DFT results

Within hybrid DFT (HSE06), Gd2S3-type Y2O3 (Pnma) (at 2.5 GPa) is found to have a longest distance from O to its first shell of neighbours of 2.645 Å and a change in volume of -1.592 %. Within DFT (r2SCAN), orthorhombic Ta$_3$O$_8$ (Pmma, #51) (-1.5% uniaxial deformation along [010]) is found to have a longest distance from O to its first shell of neighbours of 2.124 Å and a mean transverse strain of 0.223 %. Within rVV10, monoclinic C$_{10}$H$_{24}$P$_2$O$_4$ (C2/m, #12) (+2% uniaxial deformation along [001]) is found to have a longest distance from O to its first shell of neighbours of 1.270 Å and a mean transverse strain of -0.777 %. Within r2SCAN+D3(BJ), C7H8O2Te (P-1) (at 4 GPa) is found to have a longest distance from O to its first shell of neighbours of 1.423 Å and a change in volume of -17.06 %.